Calculated properties

- Cu3 F4 H8 N2 O12 P4 (space group P21/c, No. 14): r²SCAN+rVV10 shifted to the HSE06 gap RI at 589 nm (almost normal to the bc plane) 1.59, refractive index n along [010] at λ = 589 nm 1.63, refractive index n for 589 nm light polarised at 8° to the c axis 1.65
- F8 H2 Ru1 Tl1 (space group C2/m, No. 12): r²SCAN+rVV10 shifted to the HSE06 gap principal refractive index at 589 nm (18° from a) 1.71, n (λ = 589 nm, E at 15° to b) 1.72, RI at 589 nm (along c) 2.00
- Br3 Ce4 Cl1 O4 (space group Amm2, No. 38): r²SCAN+rVV10 shifted to the HSE06 gap RI at 589 nm (along a) 2.00, refractive index n along [010] at λ = 589 nm 1.99, RI at 589 nm (along c) 1.95
- NaAgAl2S4 (space group I-42m): r²SCAN shifted to the HSE06 gap n(E ⊥ c) at 589 nm 2.17, RI at 589 nm (along c) 2.24
- Ag1 Cr1 Se4 Zr1 (space group Imma, No. 74): r²SCAN shifted to the HSE06 gap RI at 589 nm (along a) 3.38, refractive index n along [010] at λ = 589 nm 3.61, RI at 589 nm (along c) 3.82
- Dy1 Mn2 O5 (space group Pbam, No. 55): r²SCAN+U shifted to the HSE06 gap RI at 589 nm (along a) 2.25, refractive index n along [010] at λ = 589 nm 2.39, RI at 589 nm (along c) 2.43
- Mg2 Mn3 O8 (space group R-3m, No. 166): r²SCAN+U shifted to the HSE06 gap n(E ⊥ c) at 589 nm 2.43, RI at 589 nm (along c) 2.27
- Mg1 Mn3 O8 Ti1 (space group P1, No. 1): r²SCAN+U shifted to the HSE06 gap principal refractive index at 589 nm (axis nearly normal to the ab plane) 2.13, n (λ = 589 nm, E at 8° to b) 2.30, principal refractive index at 589 nm (12° from a) 2.34
- Mn1 Sn4 Te5 (space group I4, No. 79): r²SCAN+rVV10 shifted to the HSE06 gap n(E ⊥ c) at 589 nm 4.66, RI at 589 nm (along c) 3.68
- Cu1 F8 In1 Li2 (space group Cmmm, No. 65): r²SCAN shifted to the HSE06 gap RI at 589 nm (along a) 1.66, refractive index n along [010] at λ = 589 nm 1.55, RI at 589 nm (along c) 1.62
- CaPb(BO3)2 (space group R-3): r²SCAN shifted to the HSE06 gap n(E ⊥ c) at 589 nm 1.97, RI at 589 nm (along c) 1.82
- Tl2TcF6 (space group P-3m1): r²SCAN shifted to the HSE06 gap n(E ⊥ c) at 589 nm 1.82, RI at 589 nm (along c) 1.79
- Ca7 Cl12 S1 (space group R-3, No. 148): r²SCAN+rVV10 shifted to the HSE06 gap n(E ⊥ c) at 589 nm 1.70, RI at 589 nm (along c) 1.71
- CsCo2AsBr8 (space group R-3): r²SCAN+U+rVV10 shifted to the HSE06 gap n(E ⊥ c) at 589 nm 2.24, RI at 589 nm (along c) 2.26
- Na4Cd3(CO3)4(OH)2 (space group P21/c, No. 14): r²SCAN+rVV10 shifted to the HSE06 gap refractive index n along [010] at λ = 589 nm 1.60, RI at 589 nm (almost normal to the bc plane) 1.69, refractive index n for 589 nm light polarised at 9° to the c axis 1.70
- H1 O5 P1 Pt1 (space group P-1, No. 2): r²SCAN shifted to the HSE06 gap n (λ = 589 nm, E at 7° to b) 2.11, principal refractive index at 589 nm (16° from a) 2.18, refractive index n for 589 nm light polarised at 15° to the c axis 2.22